FeRu2(CO)6Cl6·3H2O (space group P-1)
functional: r2SCAN+U+rVV10
magnetic moment per atom: 0.13 μ_B/atom